DFT results

Fe3Pd2Pt (space group Pmmm)
functional: r²SCAN
magnetic moment: 10.3 μB/formula unit

Zr2Sn (space group P63/mmc)
functional: r²SCAN
total magnetic moment: 0.00 μB/formula unit

lithium zirconium nitride (space group P-3m1)
functional: r²SCAN
total magnetic moment per formula unit: 0.00 μB

Ag2BeSiO4 (space group Pc)
functional: r²SCAN
net magnetic moment: 0.00 μB/formula unit

HgCr2S4 (space group Fd-3m)
functional: vdW-DF2
total spin moment per formula unit: 6.00 μB

Y5Ga3 (space group C2/m)
functional: r²SCAN
net magnetic moment per formula unit: 0.42 μB

Sr2Ta8O11 (space group I4/mmm)
functional: r²SCAN
net magnetic moment: 0.00 μB per formula unit

CaCoF4 (space group C2/c)
functional: r2SCAN+U
net magnetic moment: 0.00 μB/formula unit